Computed values

formula & symmetry & functional & result \\
\hline
LuInS$_{2}$ & R3m & PET-OMAD-S (machine-learned potential) & cell volume V (hexagonal axes, 12 atoms) 277.4 Å³ \\
NbW4 & I4/m & PBEsol & cell volume (Z = 2) 159.9 Å³ \\
KI & Pm-3m & MACE-MPA-0 (machine-learned potential) & conventional cell volume (2 atoms) 82.25 Å³; volume per atom 41.13 Å³ \\
Ti$_{2}$W$_{2}$C$_{3}$ & R-3m & r²SCAN & volume of the conventional unit cell (hexagonal axes, Z = 3) 232.1 Å³; volume per atom 11.05 Å³ \\
TiTa$_{5}$NiPt & Pmm2 & LDA & volume of the unit cell (Z = 1) 126.6 Å³ \\
KSnF$_{3}$ & R-3 & HSE06 & volume of the conventional unit cell (hexagonal axes, Z = 6) 614.4 Å³ \\
Pt$_{10}$LiPdAg$_{4}$ & Cmmm & PET-OMat-S (machine-learned potential) & volume of the unit cell 505.8 Å³; number of atoms in the cell 32 \\
Ti$_{4}$Sn$_{2}$O$_{9}$ & P321 & r²SCAN & unit cell volume 210.3 Å³; number of formula units Z 1; volume per atom 14.02 Å³ \\
Y$_{2}$Tl$_{3}$O$_{2}$ & I4/mmm & r²SCAN+rVV10 & volume of the conventional unit cell 297.1 Å³; number of formula units Z 2; volume per atom 21.22 Å³ \\
AgI & F-43m & r²SCAN+rVV10 & conventional cell volume 278.6 Å³; number of formula units Z 4 \\
Zr$_{6}$B$_{3}$N$_{2}$ & C2/m & PBEsol & unit cell volume (22 atoms) 317.2 Å³ \\
Dy2MgPd2 & P4/mbm & r²SCAN & unit-cell volume 219.2 Å³; number of atoms in the cell 10 \\
Rb$_{2}$LiIrBr$_{6}$ & P-3m1 & rev-vdW-DF2 & cell volume 297.5 Å³; number of atoms in the cell 10 \\
zinc-blende CdTe & F-43m & LDA & conventional cell volume 260.5 Å³; number of atoms in the cell 8; volume per atom 32.56 Å³ \\
NdRuO3 & Pnma & r²SCAN & cell volume (20 atoms) 244.4 Å³ \\
LaInSeS & Pm & r²SCAN+D3(BJ) & conventional cell volume (4 atoms) 100.7 Å³ \\